DFT results

With HSE06+D3, we obtain for Al2 Ge1 Te1 (space group I-42d, tetragonal) a computed bandgap of 1.56 eV.
With r2SCAN+rVV10, we obtain for H6 Na2 O6 Ru1 (space group P-3, trigonal) a ΔE to next VB (same spin) of 0.70 eV.